Formula  Symmetry  System  Functional  Remark  Result
HfSiO4  I41/amd  Si on Hf's site next to Ti on Hf's site  HSE06  -  binding energy (positive if they attract) (Si_Hf(+1) + Ti_Hf(0) → Si_Hf–Ti_Hf(+1)) 0.37 eV; binding energy (positive if they attract) (Si_Hf(0) + Ti_Hf(0) → Si_Hf–Ti_Hf(0)) 0.29 eV; binding energy (positive if they attract) (Si_Hf(0) + Ti_Hf(-1) → Si_Hf–Ti_Hf(-1)) 0.44 eV; binding energy (positive if they attract) (Si_Hf(-1) + Ti_Hf(-1) → Si_Hf–Ti_Hf(-2)) 0.16 eV; binding energy (positive if they attract) (Si_Hf(-2) + Ti_Hf(-1) → Si_Hf–Ti_Hf(-3)) -0.30 eV
monoclinic ZrO₂  P2₁/c  chlorine-silicon pair (Cl(O)–Si(Zr))  HSE06  Cl_O–Si_Zr(+5) can rearrange into a lower defect; Cl_O–Si_Zr(+5) may not be converged; the host may rearrange around Cl_O–Si_Zr(+5); the host may rearrange around Cl_O(+3)  binding energy (positive if they attract) (Fermi level at the host's own trapped hole's level) 0.97 eV